formula, symmetry, system, functional, result
BiScBr6, R3, "temperature: 300, bands: hse06, carriers: holes, doping: 19", "AMSET (r²SCAN's bands fitted to HSE06's, with spin-orbit coupling)", relative contribution of polar optical phonons to hole scattering in the pure crystal at 300 K 94 %; intrinsic hole–polar-phonon scattering rate at 300 K 338.2 per ps; AMSET-predicted p-type electrical conductivity at a carrier density of 10¹⁹ cm⁻³ and T = 300 K 6 S/cm; AMSET thermopower at 300 K for 10¹⁹ cm⁻³ hole doping 419 uV/K
La3InAl2H18, P-3, "temperature: 300, bands: hse06, carriers: holes, doping: 19", "AMSET without the carriers' screening of phonons (r²SCAN's bands fitted to HSE06's, with spin-orbit coupling)", relative contribution of polar optical phonons to hole scattering in the pure crystal at 300 K 75 %; intrinsic hole–polar-phonon scattering rate at 300 K 22.0 per ps; AMSET thermopower at 300 K for 10¹⁹ cm⁻³ hole doping 424 uV/K
NaInS2, R-3m, "temperature: 300, bands: hse06, carriers: holes, doping: 19", "AMSET (r²SCAN's bands fitted to HSE06's, with spin-orbit coupling)", relative contribution of polar optical phonons to hole scattering in the pure crystal at 300 K 87 %; intrinsic hole–polar-phonon scattering rate at 300 K 118.0 per ps; AMSET thermopower at 300 K for 10¹⁹ cm⁻³ hole doping 453 uV/K